Simulation summary

A (0001)-oriented surface of Tl$_4$Hf$_5$O$_{12}$ (thallium hafnium oxide) in P$\bar{3}$ was studied in r²SCAN+rVV10, where its surface energy equals 0.21 J/m². scheelite-type ScVO4 in I41/a was studied in r2SCAN, where its elastic constant (C11) equals 311 GPa, its elastic constant (C12) equals 147 GPa, its elastic constant (C13) equals 111 GPa, its elastic constant (C33) equals 235 GPa, its elastic constant (C44) equals 47.1 GPa and its elastic constant (C66) equals 41.8 GPa. intermetallic Ta$_2$Ti$_3$Mn in R$\bar{3}$m was studied in PBEsol, where its lowest optical phonon at the zone centre (negative if imaginary) equals 115.9 cm⁻¹. Within r²SCAN+U, Ag$_2$FeTeO$_6$ in P2$_1$/c is found to have a states at the Fermi level of 0.15 per eV per atom. Within r²SCAN+rVV10, a (0001)-oriented surface of In$_2$SnTe (indium tin telluride) in R3m is found to have a surface energy of 0.38 J/m². Within r2SCAN, Ba$_6$Zn$_6$HfS$_{14}$ (barium zinc hafnium sulfide) in I4/mcm is found to have a field gradient Vzz (Hf) of -0.14 ×10²¹ V/m², a field gradient's asymmetry (Hf) of 0.00, a quadrupole coupling size (Hf) of 11.4 MHz and a highest NQR line (Hf) of 2.44 MHz. Within r²SCAN+rVV10 with HSE06 band edges, selenium incorporated on the bromine sublattice (Se$_{Br}$) in Nb$_3$SBr$_7$ in P3m1 (3d position, fractional coordinates 0.83, 0.17, 0.73) is found to have an emission width at 300 K (hole capture at charge -1) of 0.26 eV. Within HSE06 with spin-orbit coupling, PbSn$_2$PoTe$_2$ in I4/mmm is found to have a band gap with spin-orbit coupling in HSE06 of 0.10 eV, a spin splitting at the valence edge in HSE06 of 0.000 meV, a linear coefficient of the valence edge's spin splitting in HSE06 of 0.00 eV Å, a share of Rashba's pattern in the valence edge's spins in HSE06 of 0.00 %, a spin splitting at the conduction edge in HSE06 of 0.000 meV and a linear coefficient of the conduction edge's spin splitting in HSE06 of 0.00 eV Å. Zr$_2$Ni$_3$PtSi$_4$ (zirconium nickel platinum silicide) in P$\bar{4}$m2 was studied in r2SCAN, where its unscreened plasma energy of free electrons equals 3.43 eV, its least unscreened plasma energy over polarisations equals 2.52 eV, its lowest plasmon equals 19.63 eV, its sunlight absorbed by an opaque piece equals 48 %, its daylight through a 10 nm film equals 20 % and its width of hyperbolic range equals 0.00 eV. Within HSE06, intermetallic Pt$_5$Cu in P$\bar{6}$2m (+5.4% shear, axes [0001] and [1$\bar{1}$00]) is found to have a density of states within about 0.2 eV of the Fermi level of 1.167 states/eV per atom, an energy relative to the unstrained cell of 4.258 meV/atom and a shear stress of 1.541 GPa. TiTa(PO$_4$)$_3$ in R3c was studied in r2SCAN, where its highest phonon frequency equals 1279 cm-1, its mean phonon frequency equals 507 cm-1, its Debye temperature of the mean phonon frequency equals 973 K, its widest phonon gap equals 281 cm-1, its zero point energy equals 94.3 meV/atom and its isochoric specific heat at 298 K equals 0.527 J/(g K). Within r²SCAN+U, betaII-lithium iron silicate (remark: without LO-TO splitting) is found to have a top optical phonon of 926 cm⁻¹.